crystal	symmetry	functional	result
monoclinic Tl2YNpCl8	P2/m, no. 10	r2SCAN+rVV10	energy above the hull (EAH) 115 meV/atom; atomisation energy per atom 4.11 eV per atom; D_calc 4.40 g/cc
orthorhombic BaCa2ZnO4	Cmcm, no. 63	r2SCAN meta-GGA	energy above the hull (EAH) 24 meV/atom; atomisation energy per atom 5.10 eV per atom; D_calc 4.84 g/cc
monoclinic Na2Ca3US6	C2/m, no. 12	r2SCAN meta-GGA	energy above the hull (EAH) 17 meV/atom; atomisation energy per atom 4.71 eV per atom; D_calc 3.59 g/cc; formation energy with SOC -2.073 eV per atom
trigonal MgZnW2N4	P-3m1, no. 164	r2SCAN meta-GGA	energy above the hull (EAH) 17 meV/atom; atomisation energy per atom 5.53 eV per atom; D_calc 10.93 g/cc; formation energy with SOC -0.727 eV per atom